Computed values

formula, space group, theory, unit cell volume [Å³], number of atoms in the cell, volume per atom [Å³]
In3Ga5O9N2, P3m1, HSE, 218.3, 19, 11.49